1. DyCu4Al8 [I4/mmm, #139]: DFT-r2SCAN energy above hull 0.0 meV/atom, states at Fermi level 0.25 per eV per atom, unenhanced Sommerfeld coefficient 7.7 mJ/(mol K²), density 5.41 g/cm³